{"compound": "monoclinic Na2Yb(CO3)2F", "space_group": "C2/c", "method": "r2SCAN", "cell volume V [Å³]": 1172, "number of formula units Z": 8, "volume per atom [Å³]": 12.21}
{"compound": "monoclinic In2GaYN4", "space_group": "Pm", "method": "optB88-vdW", "conventional cell volume [Å³]": 125.1, "number of formula units Z": 1, "volume per atom [Å³]": 15.64}
{"compound": "trigonal CsSnSbBr6", "space_group": "P312", "method": "PBEsol", "unit cell volume (Z = 1) [Å³]": 379.6}
{"compound": "CsKCl2", "space_group": "P4/mmm", "method": "PBE", "unit cell volume [Å³]": 155.8, "number of atoms in the cell": 4, "volume per atom [Å³]": 38.96}
{"compound": "hexagonal CrSi2", "method": "LDA", "conventional cell volume [Å³]": 102.1, "number of atoms in the cell": 9}
{"compound": "orthorhombic CdHg3I3Br5", "space_group": "Pmm2", "method": "LDA", "unit cell volume [Å³]": 399.2, "number of formula units Z": 1}
{"compound": "tetragonal U8AlSb8Te7", "space_group": "I4mm", "method": "r²SCAN+rVV10", "unit-cell volume (Z = 2) [Å³]": 1389, "volume per atom [Å³]": 28.94}
{"compound": "monoclinic InGaNAs", "space_group": "Pm", "method": "PBEsol", "conventional cell volume (Z = 4) [Å³]": 306.1, "volume per atom [Å³]": 19.13}